Computed values

GaCs3O3 (space group #12); DFT (PBE); volume of the unit cell 681.7 Å³; number of atoms in the cell 28
Cd2AgCu3Ge2S4Se4 (space group #5); DFT (PBEsol); unit cell volume 694.3 Å³; number of atoms in the cell 32; volume per atom 21.70 Å³
In4N2PBi (space group #156); HSE06 hybrid DFT; unit cell volume 177.7 Å³; number of formula units Z 1
Pd3SrSe4 (space group #223); r2SCAN meta-GGA; unit cell volume 353.4 Å³; number of atoms in the cell 16